Computed values

Q: What does DFT-PBE give for La₂NiO₄ in Cmce, #64?
A: The unit cell volume (Z = 4) is 385.3 Å³ and the volume per atom is 13.76 Å³.

Task: estimate the DFT-r2SCAN result for L12 Ni₃Au.
Answer: volume of the conventional unit cell 49.70 Å³ and number of atoms in the cell 4

Q: What does DFT (LDA) give for reidite (ZrSiO4) in I41/a?
A: The cell volume is 229.3 Å³ and the number of formula units Z is 4.

Q: What does DFT-r2SCAN give for MoZnAl2 in I4/mmm?
A: The volume of the conventional unit cell (8 atoms) is 117.0 Å³.